{"formula": "tetragonal Au2AgIn", "sg": "I-4m2, No. 119", "xc": "r²SCAN", "perceptual lightness L*": 90, "CIELAB a*": 0.00, "yellowness (b*)": 2, "C* (CIELAB color)": 2}
{"formula": "rhombohedral LaMg2Zn2In2", "sg": "R-3m, No. 166", "xc": "r²SCAN", "perceptual lightness L*": 81, "CIELAB a*": 0.00, "yellowness (b*)": 3, "C* (CIELAB color)": 3}
{"formula": "rhombohedral CaSn2Bi2", "sg": "R-3m, No. 166", "xc": "r²SCAN+rVV10", "perceptual lightness L*": 83, "CIELAB a*": 0.00, "yellowness (b*)": -5, "C* (CIELAB color)": 5}
{"formula": "monoclinic Sc3Ni2Ge4", "sg": "C2/m, No. 12", "xc": "r²SCAN", "perceptual lightness L*": 75, "CIELAB a*": 0.00, "yellowness (b*)": 1, "C* (CIELAB color)": 1}